DFT results

Sc3Gd5O12 (R-3, No. 148), site: Gd1 by PBEsol, at the ground state's structure → estimated depth of Ce³⁺'s 5d level below the conduction band 0.70 eV
spinel mercury chromium sulfide, temp. 300 K by DFT (r2SCAN) → lattice thermal conductivity 5.8 W/(m K), isotopically pure lattice thermal conductivity 5.9 W/(m K), lattice thermal conductivity in 100 nm grains 3.8 W/(m K), lattice thermal diffusivity 3.1 mm²/s, isochoric heat capacity 1.89 MJ/(m³ K), heat capacity weighted anharmonic linewidth percent of frequency 1.0
PdLi2(10-11) (P6/mmm, No. 191), top layer Li, then Pd by DFT (r2SCAN) → outer atoms move out from slab middle (Li) 0.42 Å
SrB2S4 (P21/c, No. 14), B vacancy, crystallographic site 4e at (0.47, 0.58, 0.57), synthesis conditions most favoring the defect by r2SCAN with HSE06 band edges (remark: further charges may be stable) → formation energy with Fermi level in mid gap 0.57 eV